Calculated properties

## Ca2S3Sr (space group P-3m1, No. 164)
DFT-r2SCAN results
mean on site force constant (Sr): 95 N/m
mean on site force constant (Ca): 83 N/m
mean on site force constant (S): 88 N/m

## BaLaSn (space group I4/mmm, No. 139)
DFT-r2SCAN results
plasma frequency: 1.92 eV
rms Fermi velocity: 3.49 ×10⁵ m/s
resistivity times mean free path: 49.6 ×10⁻¹⁶ Ω m²
lowest plasma frequency: 0.39 eV
highest plasma frequency: 2.33 eV
resistivity times mean free path along best axis: 33.7 ×10⁻¹⁶ Ω m²

## Be2MgP2 (space group P-3m1, No. 164)
r2SCAN shifted to the HSE06 gap results
refractive index at long wavelengths: 2.93
electronic permittivity: 8.57
refractive index at 589 nm: 3.14
birefringence at long wavelengths: 0.075
birefringence at 589 nm: 0.096
onset of direct absorption at 1 per μm: 3.80 eV

## TaFeRhZn (space group F-43m)
DFT-r2SCAN results
elastic constant (C11): 172 GPa
elastic constant (C12): 96.7 GPa
elastic constant (C44): 114 GPa

## CuO6Pd2Pt (space group Cmmm, No. 65)
r2SCAN+U results
mean interband ε2 from 800 to 2500 nm: 10

## trigonal HfSe2(0001) on top of α-Bi2Ti4O11(201), fit 2
r2SCAN+rVV10 results
work of separation: 0.557 J/m²
shortest distance across: 1.96 Å
interface dipole: 0.758 eV

## Ge2MgSrZn (100) (space group I-4m2, No. 119), 10.9 Å film
r2SCAN+SOC results
surface energy: 0.9 J/m²

## CaRu2Al9 (space group P6/mmm)
DFT-r2SCAN results
quadrupole coupling size (Ru): 79.9 MHz
highest NQR line (Ru): 24.0 MHz

## FeLa2RuSi2 (space group P-4m2, No. 115)
DFT-r2SCAN results
Neel temperature: 76 K

## F8KLi2Si (space group P-1, No. 2)
r2SCAN shifted to the HSE06 gap results
onset of direct absorption at 1 per μm: 4.47 eV
calculated onset above band gap: 0.17 eV
onset of direct absorption at 10 per μm: 5.38 eV
direct absorption at 589 nm: 0.00 per μm
efficiency of an ideal solar cell 0.5 μm thick by direct absorption: 0.0 %

## Li6O6RbSb (space group R-3m, No. 166)
r2SCAN shifted to the HSE06 gap results
refractive index at long wavelengths: 1.73
electronic permittivity: 2.99
refractive index at 589 nm: 1.75
birefringence at long wavelengths: 0.030
birefringence at 589 nm: 0.031
Abbe number: 50

## FeRhTi2 (space group P4/mmm, No. 123)
DFT-r2SCAN results
field gradient Vzz (Ti): -0.25 ×10²¹ V/m²
field gradient's asymmetry (Ti): 0.00
quadrupole coupling size (Ti): 1.51 MHz
highest NQR line (Ti): 0.323 MHz
field gradient Vzz (Fe): 1.75 ×10²¹ V/m²
field gradient's asymmetry (Fe): 0.00

## CaN6Sr2Zr3 (space group C2/m, No. 12)
DFT-HSE06 results
volume: 14 Å³ per atom

## La2RuSn2 (space group C2/m)
DFT-r2SCAN results
volume: 28 Å³ per atom

## Ge3O8Si (space group P3_221, No. 154), V_O defect, site 6c at 0.19 0.55 0.92
r2SCAN with HSE06 band edges results
remark: further charges may be stable
zero phonon line (hole capture at charge -1): 5.42 eV
relaxation energy (hole capture at charge -1): 1.21 eV
mean phonon energy (hole capture at charge -1): 63 meV
classical barrier to nonradiative capture (hole capture at charge -1): 3.68 eV
emission peak if radiative (hole capture at charge -1): 4.22 eV
emission width at 300 K (hole capture at charge -1): 0.71 eV

## Zn3GaB6PO12 (space group R3m)
DFT-r2SCAN results
field gradient Vzz (Zn): -7.14 ×10²¹ V/m²
field gradient's asymmetry (Zn): 0.06
quadrupole coupling size (Zn): 21.1 MHz
highest NQR line (Zn): 6.31 MHz
field gradient Vzz (Ga): -10.8 ×10²¹ V/m²
field gradient's asymmetry (Ga): 0.00

## B3N2P (space group Fmm2, No. 42), at 1 GPa
PBE0 results
onset of strong absorption (10 per μm): 3.959 eV
reflectance at 589 nm: 17.36 %
refractive index at 589 nm: 2.428
extinction coefficient at 589 nm: 0.000
refractive index at 193 nm: 1.805
extinction coefficient at 193 nm: 0.810

## orthorhombic SiSe2 (space group Ibam)
HSE12s results
calculated smallest direct gap: 2.898 eV

## CHf4N (space group I4_1md, No. 109)
DFT-r2SCAN results
states at the Fermi level: 0.42 per eV per atom

## TaAu6Sb (space group P4/mmm)
MACE-MPA-0 (machine-learned potential) results
lowest optical phonon at the zone centre (negative if imaginary): 18.48 cm⁻¹

## C2CuN2Se2 (space group C2/m)
rVV10 results
net magnetic moment: 0.0 μB per atom

## NiPt3 (space group P4/mmm, No. 123)
DFT-PBEsol results
plasma energy (carriers by spin, majority): 5.2 eV
states at Fermi level (carriers by spin, majority): 0.72 per eV per atom
electron phonon coupling lambda (carriers by spin, majority): 0.30
transport electron phonon coupling (carriers by spin, majority): 0.34
plasma energy (carriers by spin, minority): 5.2 eV

## Ga2Se2Te (space group Cc, No. 9), CB electrons
r2SCAN with spin–orbit coupling results
highest power factor over relaxation time (with a coefficient of at least 100 microvolt per K, 300 K): 5.1 ×10¹⁰ W/(m K² s)

## C10H14CoN8O2 (space group P-1, No. 2)
DFT-HSE06 results
calculated least direct gap: 4.38 eV